compound	symmetry	functional	remark	static k value	lab value
Ba2Se2S	Cmc21	GGA-PBEsol	-	17.4	-
K2LiInCl6	P-3m1	r²SCAN	-	13.9	-
linarite (PbCu(SO4)(OH)2)	-	r²SCAN+rVV10 and HSE06	-	13.2	-
Mg1 N4 Ta2	#63	r²SCAN	-	227.0	-
tellurium(VI) oxide	#182	r²SCAN	-	13.2	-
cobalt orthotellurate	#146	r²SCAN+U and HSE06	-	11.5	-
SrIr2O6	P-31m	r²SCAN and PBEsol+U	-	22.6	-
Ge1 Li1 P1	#156	GGA-PBEsol	doubtful: two programs disagree under PBEsol	24.6	-
CsCl-type caesium iodide	#221	LDA	-	7.0	static permittivity 6.6 (300 K)
Br2 Cl1 K3	#63	GGA-PBEsol	-	5.5	-
Ga1 In1 Se1 Te1	#156	r²SCAN and r²SCAN+rVV10	-	12.0	-
Cr1 F6 In2	#2	r²SCAN+U and HSE06	-	10.0	-